According to SevenNet-0+D3(BJ) (machine-learned potential), Y2ScGaN4 (R-3m) has a unit cell volume (hexagonal axes, 24 atoms) of 297.3 Å³ and a volume per atom of 12.39 Å³.